Task: estimate the r2SCAN meta-GGA result for monoclinic La2MgO6Pd (P21/c) (T/K = 300).
Answer: third-order force as a percentage of the second-order force for classical thermal displacements 15, Γ_4ph as a percentage of Γ_total for heat-carrying phonons 5 and 100 × κC/(κP + κC) 8

Q: What does r2SCAN meta-GGA give for orthorhombic CaLiN (Pnma) (T/K = 300)?
A: The third-order force as a percentage of the second-order force for classical thermal displacements is 16, the Γ_4ph as a percentage of Γ_total for heat-carrying phonons is 3 and the 100 × κC/(κP + κC) is 5.

Task: estimate the r2SCAN+U result for V3O2F5 (Immm) (at 300 K).
Answer: third-order force as a percentage of the second-order force for classical thermal displacements 17, Γ_4ph as a percentage of Γ_total for heat-carrying phonons 11 and 100 × κC/(κP + κC) 3

Task: estimate the r2SCAN meta-GGA result for rhombohedral B2CaO6Pd (R-3) (T/K = 600).
Answer: third-order force as a percentage of the second-order force for classical thermal displacements 19, Γ_4ph as a percentage of Γ_total for heat-carrying phonons 10 and 100 × κC/(κP + κC) 6

Task: estimate the r2SCAN meta-GGA result for X2-scandium oxyorthosilicate (T/K = 300).
Answer: third-order force as a percentage of the second-order force for classical thermal displacements 13, Γ_4ph as a percentage of Γ_total for heat-carrying phonons 9 and 100 × κC/(κP + κC) 24

Task: estimate the r2SCAN+rVV10 result for tetragonal AsCaRb (P4/nmm) (T/K = 300).
Answer: third-order force as a percentage of the second-order force for classical thermal displacements 19, Γ_4ph as a percentage of Γ_total for heat-carrying phonons 16 and 100 × κC/(κP + κC) 4

Q: What does r2SCAN meta-GGA give for monoclinic AlCa2O6Sb (P21/c) (T/K = 600)?
A: The third-order force as a percentage of the second-order force for classical thermal displacements is 19, the Γ_4ph as a percentage of Γ_total for heat-carrying phonons is 12 and the 100 × κC/(κP + κC) is 21.

Q: What does r2SCAN+rVV10 give for tetragonal Ga2MgTe4 (P-42m) (T/K = 300)?
A: The third-order force as a percentage of the second-order force for classical thermal displacements is 20, the Γ_4ph as a percentage of Γ_total for heat-carrying phonons is 10 and the 100 × κC/(κP + κC) is 1.

Q: What does r2SCAN meta-GGA give for Ba3Sc2O6 (I4/mmm) (at 600 K)?
A: The third-order force as a percentage of the second-order force for classical thermal displacements is 21, the Γ_4ph as a percentage of Γ_total for heat-carrying phonons is 17 and the 100 × κC/(κP + κC) is 20.

Task: estimate the r2SCAN meta-GGA result for MgS (R3m) (at 300 K).
Answer: third-order force as a percentage of the second-order force for classical thermal displacements 21, Γ_4ph as a percentage of Γ_total for heat-carrying phonons 13 and 100 × κC/(κP + κC) 1

Task: estimate the r2SCAN+rVV10 result for triclinic Nb2S9 (P-1) (T/K = 300).
Answer: third-order force as a percentage of the second-order force for classical thermal displacements 16, Γ_4ph as a percentage of Γ_total for heat-carrying phonons 16 and 100 × κC/(κP + κC) 6

Task: estimate the r2SCAN meta-GGA result for Ca3SiO5 (P63mc) (at 600 K).
Answer: third-order force as a percentage of the second-order force for classical thermal displacements 21, Γ_4ph as a percentage of Γ_total for heat-carrying phonons 21 and 100 × κC/(κP + κC) 31

Q: What does r2SCAN meta-GGA give for kotulskite (palladium monotelluride) (T/K = 300)?
A: The third-order force as a percentage of the second-order force for classical thermal displacements is 27, the Γ_4ph as a percentage of Γ_total for heat-carrying phonons is 13 and the 100 × κC/(κP + κC) is 9.

Task: estimate the r2SCAN+rVV10 result for hexagonal indium sulfide (In2S3) (P61) (T/K = 600).
Answer: third-order force as a percentage of the second-order force for classical thermal displacements 26, Γ_4ph as a percentage of Γ_total for heat-carrying phonons 15 and 100 × κC/(κP + κC) 20

Task: estimate the r2SCAN+rVV10 result for orthorhombic K2MnTe2 (Ibam) (T/K = 300).
Answer: third-order force as a percentage of the second-order force for classical thermal displacements 26, Γ_4ph as a percentage of Γ_total for heat-carrying phonons 13 and 100 × κC/(κP + κC) 8

Q: What does r2SCAN+rVV10 give for monoclinic As2BRb3 (C2/c) (T/K = 300)?
A: The third-order force as a percentage of the second-order force for classical thermal displacements is 24, the Γ_4ph as a percentage of Γ_total for heat-carrying phonons is 18 and the 100 × κC/(κP + κC) is 23.